formula & space group & case & method & remark & highest zone-center phonon [cm-1] \\
\hline
L12 YPd3 & No. 221 & - & PBEsol & without LO-TO splitting & 192 \\
Ta2NbCN2 & Cm & - & PBEsol & without LO-TO splitting & 665 \\
monoclinic BeZn5SSe5 & No. 6 & - & r2SCAN & without LO-TO splitting & 473 \\
ZrTiPt2Si2 & R3m & - & PBEsol & without LO-TO splitting & 332 \\
orthorhombic thallium tetrathiophosphate (Tl3PS4) & No. 62 & - & r2SCAN+rVV10 & without LO-TO splitting & 545 \\
rhombohedral HgZn6Te7 & No. 160 & - & MACE-MPA-0 (machine-learned potential) & without LO-TO splitting & 179 \\
Na2TlNbO4 & I-42m & - & MACE-MPA-0 (machine-learned potential) & doubtful: it relaxed to a cell whose proportions differ from the given one's by over 8%; without LO-TO splitting & 748 \\
rhombohedral Na2PtI6 & No. 148 & +3% uniaxial strain along [11-20] & PET-OMat-S+D3(BJ) (machine-learned potential) & without LO-TO splitting & 173 \\
BaSr2Zn & P4/mmm & - & PBEsol & without LO-TO splitting & 109 \\
SrGeZnSb2 & Cmc21 & - & PET-MAD-S 1.6 (machine-learned potential) & without LO-TO splitting & 177 \\
orthorhombic ordered GaP0.6As0.4 & No. 44 & - & MACE-MPA-0 (machine-learned potential) & without LO-TO splitting & 355 \\
monoclinic Ag3Zn2F8 & No. 12 & - & r2SCAN & has imaginary modes; without LO-TO splitting & 429 \\